DFT results

Q: What does r²SCAN+rVV10 give for hexagonal InGaO3(11-20) on top of cubic ZnSe(110)?
A: The work of interfacial separation is 0.823 J m⁻², the minimum atom–atom distance between film and substrate is 1.94 Å and the interface dipole (ID) is -1.07 eV.

Q: What does r²SCAN+rVV10 give for marcasite-type NiSb2(010) on top of hexagonal K3Sb(0001) (remark: this method failed a lab check: work of separation)?
A: The work of interfacial separation is 0.858 J m⁻².

Q: What does r²SCAN+rVV10 give for half-Heusler YPtSb(110) on top of thortveitite-type In2Si2O7(010)?
A: The work of interfacial separation is 2.14 J m⁻², the minimum atom–atom distance between film and substrate is 2.11 Å and the interface dipole (ID) is -0.34 eV.

Task: estimate the r²SCAN+rVV10 result for cubic Mg3NF3(100) on top of orthorhombic Sr2Nb2O7(010).
Answer: work of interfacial separation 0.88 J m⁻², minimum atom–atom distance between film and substrate 2.05 Å and interface dipole (ID) -0.25 eV

Q: What does r²SCAN+rVV10 give for tetragonal Nb5Si3(110) on top of antifluorite K2Te(111), coincidence cell 2 (remark: this method failed a lab check: work of separation)?
A: The work of interfacial separation is 0.717 J m⁻².

Q: What does r²SCAN+rVV10 give for the interface between Pb(111) and lithium niobate-structured LiNbO3(11−20) (remark: this method failed a lab check: a work of adhesion's change between two substrates)?
A: The work of separation (WoS) is 0.38 J m⁻², the adhesion work (no more than twice the surface energy of the metal) is 0.38 J m⁻² and the Young contact angle θ_Y is 100 degrees.

Task: estimate the r²SCAN+rVV10 result for tetragonal Cu2HgSiTe4(001) on top of P-AuBr(001).
Answer: work of interfacial separation 0.303 J m⁻², minimum atom–atom distance between film and substrate 2.86 Å and interface dipole (ID) 0.601 eV

Q: What does r²SCAN+rVV10 give for cubic NiAl(110) on top of tetragonal V3B2(201)?
A: The work of interfacial separation is 4.53 J m⁻², the minimum atom–atom distance between film and substrate is 2.05 Å and the work function difference (NiAl minus V3B2) is 0.286 eV.

Task: estimate the r²SCAN+rVV10 result for I4/mmm Ba4As2O(001) on P-3m1 BaMg2P2(0001).
Answer: work of interfacial separation 0.947 J m⁻², minimum atom–atom distance between film and substrate 2.64 Å and interface dipole (ID) -0.632 eV

Q: What does r²SCAN+rVV10 give for cubic Co2MnSi(111) on top of rhombohedral Bi2GeTe4(0001) (remark: this method failed a lab check: work of separation)?
A: The work of interfacial separation is 1.89 J m⁻².

Task: estimate the r²SCAN+rVV10 result for cubic CuI(110) on top of B3 AlSb(110).
Answer: work of separation (WoS) 0.87 J m⁻², d_min across the interface 2.50 Å and interfacial dipole step Δ_dip -0.21 eV

Q: What does r²SCAN+rVV10 give for cubic ZrOS(110) on top of double perovskite Ca3WO6(10-1)?
A: The work of interfacial separation is 1.98 J m⁻², the minimum atom–atom distance between film and substrate is 2.06 Å and the interface dipole (ID) is 1.48 eV.